Computed values

IrRhHf2As2 (space group Pm, no. 6) | r²SCAN | volume 18.6 Å³/atom
CoNi5 (space group P4/mmm), +0.5% biaxial strain in the (001) plane | GGA-PBEsol | strain normal to the (001) plane -0.552 %